First-principles data

CaFeP2O7 [P21/c]
functional: r2SCAN+U
E_form: -2.65 eV atom⁻¹

Cu2HgO4 [I41/amd]
functional: r2SCAN
copper 3d occupation number per atom: 9.0
DOS-weighted average of E − E_VBM over occupied Cu 3d states: -2.97 eV
mercury 5d occupation number per atom: 9.8
DOS-weighted average of E − E_VBM over occupied Hg 5d states: -5.27 eV
oxygen 2p occupation number per atom: 5.0
DOS-weighted average of E − E_VBM over occupied O 2p states: -3.22 eV

PbTi3O7 [Cm]
functional: HSE06
remark: without LO-TO splitting
highest Γ-point phonon frequency: 952 1/cm

ZrRhCu2 [I-4m2]
functional: r2SCAN
average imaginary part of the interband relative permittivity (800–2500 nm): 15

RuCoCuAl [P4mm]
functional: HSE06
remark: doubtful: it includes the strain energy of another functional's geometry
E_form: -0.13 eV atom⁻¹

AgAuZn2 [P4/mmm]
functional: r2SCAN
ε2^inter(0.5 eV): 54
ε2^inter(0.75 eV): 17
ε2^inter(1 eV): 6.1
ε2^inter(1.25 eV): 3.4
ε2^inter(1.5 eV): 4.3
ε2^inter(2 eV): 12

FeSi2(110) [Cmce] grown on Mg3Nb6O11(10-10) [P-3m1]
functional: r2SCAN+rVV10 with HSE06 band edges
hole barrier from FeSi2 into Mg3Nb6O11: 0.444 eV
electron barrier from Mg3Nb6O11 into FeSi2: 0.885 eV

CdF2, two-dimensional structure
functional: r2SCAN
average two-dimensional elastic modulus E2D: 41.18 N/m